At the PBEsol level, tetragonal In3Sb2As [I4/mmm] shows a conventional cell volume of 309.6 Å³ and a number of atoms in the cell of 12.